At the DFT (r2SCAN) level, KAg₂Cd₂F₇ (Imm2, orthorhombic) shows an electron density-of-states effective mass of 0.60 m_0, a CB effective density of states at 300 K of 1.2e+19 cm⁻³, a ΔE to next CB of 2.37 eV, a m_h of 2.3 m_0, an effective hole mass for density of states calculations of 6.3 m_0 and an effective density of states in the valence band at 300 K of 4e+20 cm⁻³.
According to r2SCAN+rVV10, K3NaCe2S6 (C2/m) has an electron density-of-states effective mass of 25 m_0, a CB effective density of states at 300 K of 3.2e+21 cm⁻³, a ΔE to next CB of 0.00 eV, a m_h of 4.1 m_0, an effective hole mass for density of states calculations of 13 m_0 and an effective density of states in the valence band at 300 K of 1.2e+21 cm⁻³.
According to r2SCAN+rVV10, Tl₃Bi₂PuS₆ (C2/m, monoclinic) has an electron density-of-states effective mass of 0.42 m_0, a CB effective density of states at 300 K of 6.8e+18 cm⁻³, a gap to the next-higher conduction band in the same spin channel of 0.31 eV, an effective hole mass for density of states calculations of 19 m_0, an effective density of states in the valence band at 300 K of 2.1e+21 cm⁻³ and a splitting between the top valence band and the next same-spin band of 0.16 eV.
At the r2SCAN+rVV10 level, Tl₃ErTm₂Te₆ (C2/m, monoclinic) shows an electron density-of-states effective mass of 2.7 m_0, a CB effective density of states at 300 K of 1.1e+20 cm⁻³, a ΔE to next CB of 0.16 eV, a m_h of 0.22 m_0, an effective hole mass for density of states calculations of 0.22 m_0 and an effective density of states in the valence band at 300 K of 2.6e+18 cm⁻³.
According to r2SCAN+rVV10, Cs₄MnAs₂S₈ (P1̄, triclinic) has an electron density-of-states effective mass of 2.7 m_0, a CB effective density of states at 300 K of 1.1e+20 cm⁻³, a gap to the next-higher conduction band in the same spin channel of 0.04 eV, an effective hole mass for density of states calculations of 15 m_0, an effective density of states in the valence band at 300 K of 1.4e+21 cm⁻³ and a splitting between the top valence band and the next same-spin band of 0.00 eV.
According to DFT (r2SCAN), CaHfO₃ (calcium hafnium oxide) (R3̄, rhombohedral) has an electron density-of-states effective mass of 0.62 m_0, a CB effective density of states at 300 K of 1.2e+19 cm⁻³, a ΔE to next CB of 0.79 eV, a m_h of 3.4 m_0, an effective hole mass for density of states calculations of 13 m_0 and an effective density of states in the valence band at 300 K of 1.1e+21 cm⁻³.
According to r2SCAN+rVV10, C₁₁H₅F₄NO (P1̄, triclinic) has an electron density-of-states effective mass of 6.4 m_0, a CB effective density of states at 300 K of 4e+20 cm⁻³, a ΔE to next CB of 0.14 eV, a m_h of 9.9 m_0, an effective hole mass for density of states calculations of 7.6 m_0 and an effective density of states in the valence band at 300 K of 5.3e+20 cm⁻³.
At the r2SCAN+rVV10 level, Fr₂YInI₆ (Fm3̄m, cubic) shows an electron density-of-states effective mass of 2.1 m_0, a CB effective density of states at 300 K of 7.8e+19 cm⁻³, a ΔE to next CB of 0.09 eV, a m_h of 0.54 m_0, an effective hole mass for density of states calculations of 1.3 m_0 and an effective density of states in the valence band at 300 K of 3.6e+19 cm⁻³.
At the r2SCAN+U level, Co₃Nb(PO₄)₄ (Pm, monoclinic) shows an electron density-of-states effective mass of 22 m_0, a CB effective density of states at 300 K of 2.5e+21 cm⁻³, a gap to the next-higher conduction band in the same spin channel of 0.12 eV, an effective hole mass for density of states calculations of 17 m_0, an effective density of states in the valence band at 300 K of 1.7e+21 cm⁻³ and a splitting between the top valence band and the next same-spin band of 0.15 eV.
At the r2SCAN+rVV10 level, C₁₂H₃₄Cl₆O₁₄Tb₂ (P1̄, triclinic) shows an electron density-of-states effective mass of 3.0 m_0, a CB effective density of states at 300 K of 1.3e+20 cm⁻³, a ΔE to next CB of 0.11 eV, a m_h of 9.7 m_0, an effective hole mass for density of states calculations of 9.0 m_0 and an effective density of states in the valence band at 300 K of 6.8e+20 cm⁻³.
At the DFT (r2SCAN) level, HfTi₂Pd₄Sb₄ (I4̄2m, tetragonal) shows an electron density-of-states effective mass of 3.7 m_0, a CB effective density of states at 300 K of 1.8e+20 cm⁻³, a ΔE to next CB of 0.00 eV, a m_h of 0.89 m_0, an effective hole mass for density of states calculations of 2.1 m_0 and an effective density of states in the valence band at 300 K of 7.8e+19 cm⁻³.
According to r2SCAN+rVV10, Cs2Li2GeS4 (P-1) has an electron density-of-states effective mass of 0.68 m_0, a CB effective density of states at 300 K of 1.4e+19 cm⁻³, a ΔE to next CB of 0.54 eV, a m_h of 3.1 m_0, an effective hole mass for density of states calculations of 6.5 m_0 and an effective density of states in the valence band at 300 K of 4.1e+20 cm⁻³.
According to r2SCAN+rVV10, Ba₃Se₂Br₂ (C2/m, monoclinic) has an electron density-of-states effective mass of 0.99 m_0, a CB effective density of states at 300 K of 2.5e+19 cm⁻³, a ΔE to next CB of 1.13 eV, a m_h of 2.4 m_0, an effective hole mass for density of states calculations of 3.6 m_0 and an effective density of states in the valence band at 300 K of 1.7e+20 cm⁻³.
According to DFT (r2SCAN), LaLuO3 (R-3c) has an electron density-of-states effective mass of 17 m_0, a CB effective density of states at 300 K of 1.8e+21 cm⁻³, a ΔE to next CB of 0.03 eV, a m_h of 1.2 m_0, an effective hole mass for density of states calculations of 1.1 m_0 and an effective density of states in the valence band at 300 K of 3e+19 cm⁻³.
According to r2SCAN+rVV10, Tl3Nd3NpS8 (R-3m) has an electron density-of-states effective mass of 5.3 m_0, a CB effective density of states at 300 K of 3e+20 cm⁻³, a gap to the next-higher conduction band in the same spin channel of 0.03 eV, a m_h of 0.43 m_0, an effective hole mass for density of states calculations of 0.45 m_0 and an effective density of states in the valence band at 300 K of 7.6e+18 cm⁻³.
According to DFT (r2SCAN), KNaSnF6 (Pna21) has an electron density-of-states effective mass of 0.72 m_0, a CB effective density of states at 300 K of 1.5e+19 cm⁻³, a ΔE to next CB of 0.62 eV, an effective hole mass for density of states calculations of 34 m_0, an effective density of states in the valence band at 300 K of 5e+21 cm⁻³ and an energy offset between the first and second valence bands of 0.00 eV.
At the r2SCAN+rVV10 level, Rb₂ThI₅Br (I4mm, tetragonal) shows an electron density-of-states effective mass of 2.6 m_0, a CB effective density of states at 300 K of 1e+20 cm⁻³, a ΔE to next CB of 0.02 eV, a m_h of 1.1 m_0, an effective hole mass for density of states calculations of 3.7 m_0 and an effective density of states in the valence band at 300 K of 1.8e+20 cm⁻³.
At the r2SCAN+rVV10 level, Si₂H₆Se (P4₃2₁2, tetragonal) shows an electron density-of-states effective mass of 1.1 m_0, a CB effective density of states at 300 K of 2.8e+19 cm⁻³, a ΔE to next CB of 0.11 eV, a m_h of 2.4 m_0, an effective hole mass for density of states calculations of 2.0 m_0 and an effective density of states in the valence band at 300 K of 6.9e+19 cm⁻³.
According to DFT (r2SCAN), NaNpP₂O₇ (C2, monoclinic) has an electron density-of-states effective mass of 5.7 m_0, a CB effective density of states at 300 K of 3.4e+20 cm⁻³, a gap to the next-higher conduction band in the same spin channel of 0.06 eV, a separation between the spin-up and spin-down conduction band minima of 0.30 eV, an effective hole mass for density of states calculations of 26 m_0 and an effective density of states in the valence band at 300 K of 3.3e+21 cm⁻³.
According to r2SCAN+rVV10, RaIn₂Po₄ (I422, tetragonal) has an electron density-of-states effective mass of 0.20 m_0, a CB effective density of states at 300 K of 2.3e+18 cm⁻³, a ΔE to next CB of 1.86 eV, a m_h of 0.29 m_0, an effective hole mass for density of states calculations of 0.52 m_0 and an effective density of states in the valence band at 300 K of 9.5e+18 cm⁻³.
According to r2SCAN+rVV10, K₃ScP₂ (Ibam, orthorhombic) has an electron density-of-states effective mass of 0.63 m_0, a CB effective density of states at 300 K of 1.2e+19 cm⁻³, a ΔE to next CB of 0.39 eV, a m_h of 1.2 m_0, an effective hole mass for density of states calculations of 1.9 m_0 and an effective density of states in the valence band at 300 K of 6.7e+19 cm⁻³.
According to r2SCAN+U+rVV10, (VO)₂F₄·3H₂O (C2/c, monoclinic) has an electron density-of-states effective mass of 23 m_0, a CB effective density of states at 300 K of 2.8e+21 cm⁻³, a gap to the next-higher conduction band in the same spin channel of 0.03 eV, an effective hole mass for density of states calculations of 33 m_0, an effective density of states in the valence band at 300 K of 4.7e+21 cm⁻³ and a splitting between the top valence band and the next same-spin band of 0.02 eV.
At the DFT (r2SCAN) level, SrAcScO4 (I4mm) shows an electron density-of-states effective mass of 0.58 m_0, a CB effective density of states at 300 K of 1.1e+19 cm⁻³, a ΔE to next CB of 0.64 eV, a m_h of 2.0 m_0, an effective hole mass for density of states calculations of 7.7 m_0 and an effective density of states in the valence band at 300 K of 5.3e+20 cm⁻³.
At the r2SCAN+U level, Na₃Ni(CO₃)(PO₄) (sodium nickel carbonophosphate) (P2₁/m, monoclinic) shows an electron density-of-states effective mass of 25 m_0, a CB effective density of states at 300 K of 3.1e+21 cm⁻³, a gap to the next-higher conduction band in the same spin channel of 0.02 eV, a m_h of 23 m_0, an effective hole mass for density of states calculations of 14 m_0 and an effective density of states in the valence band at 300 K of 1.3e+21 cm⁻³.
At the r2SCAN+rVV10 level, Li₃BaSr₂BiSb₂ (Amm2, orthorhombic) shows an electron density-of-states effective mass of 0.51 m_0, a CB effective density of states at 300 K of 9.1e+18 cm⁻³, a ΔE to next CB of 0.51 eV, a m_h of 0.37 m_0, an effective hole mass for density of states calculations of 0.44 m_0 and an effective density of states in the valence band at 300 K of 7.2e+18 cm⁻³.
According to r2SCAN+rVV10, Li₄Ce₃Se₈ (R3̄m, rhombohedral) has an electron density-of-states effective mass of 19 m_0, a CB effective density of states at 300 K of 2.1e+21 cm⁻³, a ΔE to next CB of 0.01 eV, a m_h of 1.2 m_0, an effective hole mass for density of states calculations of 2.8 m_0 and an effective density of states in the valence band at 300 K of 1.2e+20 cm⁻³.
At the DFT (r2SCAN) level, GdMg₂MnH₈ (P3̄m1, trigonal) shows an electron density-of-states effective mass of 0.64 m_0, a CB effective density of states at 300 K of 1.3e+19 cm⁻³, a gap to the next-higher conduction band in the same spin channel of 0.00 eV, a separation between the spin-up and spin-down conduction band minima of 0.55 eV, a m_h of 2.4 m_0 and an effective hole mass for density of states calculations of 5.4 m_0.
At the r2SCAN+U+rVV10 level, K2VCl6 (Immm) shows an electron density-of-states effective mass of 1.8 m_0, a CB effective density of states at 300 K of 5.8e+19 cm⁻³, a gap to the next-higher conduction band in the same spin channel of 0.02 eV, a separation between the spin-up and spin-down conduction band minima of 0.82 eV, a m_h of 3.2 m_0 and an effective hole mass for density of states calculations of 2.1 m_0.
At the DFT (r2SCAN) level, AgAu2O4 (I41/a) shows an electron density-of-states effective mass of 5.1 m_0, a CB effective density of states at 300 K of 2.9e+20 cm⁻³, a gap to the next-higher conduction band in the same spin channel of 0.00 eV, a separation between the spin-up and spin-down conduction band minima of 1.09 eV, a m_h of 2.1 m_0 and an effective hole mass for density of states calculations of 3.9 m_0.
According to r2SCAN+rVV10, Rb₂PrTmS₄ (P2/m, monoclinic) has an electron density-of-states effective mass of 0.98 m_0, a CB effective density of states at 300 K of 2.4e+19 cm⁻³, a ΔE to next CB of 0.03 eV, a m_h of 0.91 m_0, an effective hole mass for density of states calculations of 1.6 m_0 and an effective density of states in the valence band at 300 K of 5.2e+19 cm⁻³.
At the r2SCAN+rVV10 level, Cs₃Pm₃PuS₈ (R3̄m, rhombohedral) shows an electron density-of-states effective mass of 15 m_0, a CB effective density of states at 300 K of 1.4e+21 cm⁻³, a gap to the next-higher conduction band in the same spin channel of 0.09 eV, a m_h of 1.7 m_0, an effective hole mass for density of states calculations of 3.1 m_0 and an effective density of states in the valence band at 300 K of 1.4e+20 cm⁻³.
At the DFT (r2SCAN) level, CaNbF₆ (C2, monoclinic) shows an electron density-of-states effective mass of 18 m_0, a CB effective density of states at 300 K of 2e+21 cm⁻³, a gap to the next-higher conduction band in the same spin channel of 0.00 eV, a separation between the spin-up and spin-down conduction band minima of 0.45 eV, a m_h of 26 m_0 and an effective hole mass for density of states calculations of 11 m_0.